DFT results

Formula & Symmetry & System & Theory & Change in net magnetic moment per vacancy [μ_B] \\
\hline
monoclinic RbTlHfSe$_{3}$ & P2$_{1}$/m, No. 11 & neutral Se monovacancy (VSe) & r²SCAN+rVV10 & 0.96 \\
monoclinic Mn$_{3}$FeTa$_{2}$N$_{6}$ & P2$_{1}$, No. 4 & neutral Ta monovacancy (VTa) & r²SCAN & 1 \\